According to HSE06, Sr6Sb3As [#14] has a computed least direct gap of 1.37 eV, a computed band gap with spin-orbit coupling of 1.29 eV and a computed least direct gap with spin-orbit coupling of 1.29 eV.